Computed values

* La8InBi5 (I-4): r2SCAN+rVV10 elastic constant (C16) -0.4 GPa
* Fr3Ag3As2 (R-3m): r2SCAN+rVV10 electrons per atom (filled shells, Ag 4d) 9.9, band centre from the valence band top (filled shells, Ag 4d) -3.76 eV, electrons per atom (filled shells, As 4s) 1.8, band centre from the valence band top (filled shells, As 4s) -9.69 eV, electrons per atom (filled shells, As 4p) 4.4, band centre from the valence band top (filled shells, As 4p) -1.19 eV
* CdBeS2 (I-42d), neutral Cd-site vacancy (V_Cd), Cd-rich: r2SCAN formation energy 4.09 eV
* Sr7Hf(BO3)6 (R-3), Sr-site Li (Li_Sr), Wyckoff site 18f, x = 0.04, y = 0.46, z = 0.32, optimal growth conditions for forming this defect: r2SCAN with HSE06 band edges (remark: further charges may be stable) formation energy with Fermi level at valence band top (charge -1) 3.35 eV